Calculated properties

crystal; space group; system; method; remark; ΔEf [eV/atom]
tantalum osmium carbide Ta2OsC3; P-62m; -; r2SCAN; -; -0.08
Cs2HfI4Br2; C2/m; -; r2SCAN+rVV10; -; -1.59
intermetallic Zr3TiAg4In4; P-43m; -; PET-MAD-S 1.6 (machine-learned potential); -; -0.05
strontium tantalum copper arsenide SrTaCu2As3; R3m; -; r2SCAN; -; -0.44
B2 VRu; Pm-3m; -; r2SCAN; doubtful: it includes the strain energy of another functional's geometry; -0.28
Cu2Rh3Al5; P4/mmm; -; vdW-DF3-opt2; doubtful: it includes the strain energy of another functional's geometry; -0.73
ZrTeSe; P-3m1; substitutionally disordered alloy; r2SCAN+rVV10; -; -1.30
CaAl2As2; R-3m; -; PET-OMAD-S (machine-learned potential); -; -0.66
copper gallium bromide CuGaBr4; P-42c; -; r2SCAN+rVV10; -; -0.75
Ca2Ni2Ge3; Cmcm; -; r2SCAN; -; -0.51
Ti2PtNiGe2; R3m; -; HSE06; doubtful: it includes the strain energy of another functional's geometry; -0.88
AgCoSeS; Cm; -; HSE06; -; -0.39
SiB31P32; P-43m; -; r2SCAN+rVV10; -; -0.45
magnesium zinc indium selenide Mg2ZnIn2Se6; P1; -; r2SCAN; -; -0.99
BaLaMg2Co; P4/mmm; -; r2SCAN; -; 0.00
RbLuF4; Cmcm; -; r2SCAN; -; -3.90
CrSi4O11; Pmc21; -; r2SCAN+U+rVV10; -; -2.63
PuICl2; Cmcm; -; r2SCAN+rVV10; -; -2.14
HfTiMoCu; P4mm; -; r2SCAN; -; -0.12
B5P2As2Sb; R3m; -; PET-OMAD-S (machine-learned potential); -; -0.04
barium lutetium bismuth oxide Ba2LuBiO6; Fm-3m; -; r2SCAN; -; -2.67
LaRhPtSi2; P4/nmm; -; PBEsol; -; -1.16
Li2TiSiO5; P4/nmm; -; r2SCAN; -; -2.95
NaBa4Sb3O12; Im-3m; -; r2SCAN; -; -2.37